DFT results

PBE predicts that zinc tungstate [Cmcm] has a magnetic moment of 0.00 μB per formula unit.
r2SCAN predicts that Han purple (BaCuSi2O6) [I4/mmm] has a magnetic moment of 0.00 μB per formula unit.
PBEsol gives intermetallic Ni2Cu3 [C2/m] a magnetic moment of 0.29 μB per formula unit.
vdW-DF-cx gives L21 Fe2VSn (remark: in its own antiferromagnetic order) a magnetic moment of 0.00 μB per formula unit.
PBE predicts that intermetallic GdNi [P63/mmc] has a magnetic moment of 7.3 μB per formula unit.
PBE predicts that the neodymium titanium nitride NdTiN2 [R-3m] (remark: 4f moments left out) has a magnetic moment of 0.00 μB per formula unit.
r2SCAN+rVV10 gives the barium indium niobium nitride BaInNb2N5 [Pna21] a magnetic moment of 0.00 μB per formula unit.
r2SCAN gives LaBeSi3 [I4mm] a magnetic moment of 0.00 μB per formula unit.
r2SCAN gives orthorhombic diiron phosphide a magnetic moment of 3.1 μB per formula unit.
r2SCAN predicts that TiFe [Pm-3m] has a magnetic moment of 0.00 μB per formula unit.
PBEsol gives intermetallic La2FeIn [P4/mmm] (remark: another spin order may be lower) a magnetic moment of 0.96 μB per formula unit.
r2SCAN gives the strontium palladium silicide SrPd4Si4 [P42/nmc] a magnetic moment of 0.00 μB per formula unit.
r2SCAN+U gives CoF2 [Pnma] a magnetic moment of 0.00 μB per formula unit.
r2SCAN+rVV10 predicts that the lithium aluminum sulfide Li5AlS4 [P21/m] has a magnetic moment of 0.00 μB per formula unit.
r2SCAN gives the nickel tin selenide Ni6SnSe2 [I4mm] (remark: the magnetic order is undecided) a magnetic moment of 0.08 μB per formula unit.
PBEsol+U gives the lithium uranium sulfide Li2US3 [C2/m] a magnetic moment of 2.00 μB per formula unit.
r2SCAN+rVV10 gives SrCaCu4S4 [P21/m] a magnetic moment of 0.00 μB per formula unit.
r2SCANh predicts that the radium lanthanum tantalum oxide Ra2LaTaO6 [R3] has a magnetic moment of 0.00 μB per formula unit.
r2SCAN+rVV10 predicts that the indium tin oxide In2SnO2 [I4/mmm] has a magnetic moment of 0.00 μB per formula unit.
r2SCAN gives the niobium germanide NbGe5 [Cmcm] a magnetic moment of 0.00 μB per formula unit.
r2SCAN predicts that intermetallic Co2Ni3Rh [C2/m] has a magnetic moment of 7.04 μB per formula unit.
r2SCAN gives the strontium tungsten sulfide Sr4W3S7 [Fm-3m] a magnetic moment of 0.00 μB per formula unit.
r2SCAN+rVV10 gives the calcium iron phosphide CaFeP [P4/nmm] a magnetic moment of 2.97 μB per formula unit.
r2SCAN predicts that the calcium neodymium zirconium nitride CaNd2ZrN4 [Fmm2] (remark: 4f moments left out) has a magnetic moment of 0.00 μB per formula unit.